compound & symmetry & method & result \\
\hline
trisodium borate & No. 36 & r2SCAN & unit cell volume (28 atoms) 332.1 Å³ \\
La4SbP2Se & P2/m & r2SCAN & unit cell volume 238.6 Å³; number of formula units Z 1 \\
MgY$_{2}$In & No. 71 & HSE06 & unit cell volume 212.0 Å³; number of atoms in the cell 8 \\
YHg & No. 221 & WC & unit cell volume (Z = 1) 49.56 Å³ \\
Ag3NO3S & R3c & MACE-MPA-0 (machine-learned potential) & unit cell volume (hexagonal axes) 727.5 Å³; number of formula units Z 6 \\
Cm$_{2}$Se$_{2}$S & No. 63 & r2SCAN+rVV10 & unit cell volume 516.4 Å³; number of atoms in the cell 20; volume per atom 25.82 Å³ \\
La$_{8}$MgAg$_{2}$ & No. 12 & r2SCAN & unit cell volume (Z = 2) 721.8 Å³ \\
La$_{4}$RuCu$_{2}$Au & No. 25 & PET-OMAD-S (machine-learned potential) & unit cell volume 193.1 Å³; number of formula units Z 1 \\